First-principles data

Formula  Space group  Theory  Remark  Result
Cu2SiSeTe2  Cmc21  PET-OMAD-S (machine-learned potential)  -  bulk modulus B_0 63 GPa
cubic GaCo5S8  F-43m  r2SCAN  has imaginary modes; without LO-TO splitting  maximum zone-center phonon frequency (no LO-TO splitting) 413 1/cm